First-principles data

Compound & Space group & Method & Energy relative to the I41/a structure [meV/atom] \\
\hline
SrWO4 & Cmc21 & PET-OMAD-S (machine-learned potential) & 63.18 \\